Task: estimate the WC result for InGeGaTe3 in C2.
Answer: calculated band gap Eg 0.0 eV

Task: estimate the r2SCAN+U result for AgMnFeO4 in P2/m.
Answer: crystal density 5.11 g/cm^3 and E_hull (compound itself excluded from the hull) 58 meV/atom

Task: estimate the PET-OMat-S (machine-learned potential) result for Cd4MgHgSe4Te2 in Pmm2 (under an applied pressure of 4.5 GPa).
Answer: atomic volume 29 Å³/atom

Q: What does r2SCAN give for TiVFeRu in P4mm?
A: The reflectance at a wavelength of 450 nm is 57 %, the reflectance at a wavelength of 550 nm is 56 %, the reflectance at a wavelength of 633 nm is 56 % and the reflectance at a wavelength of 650 nm is 56 %.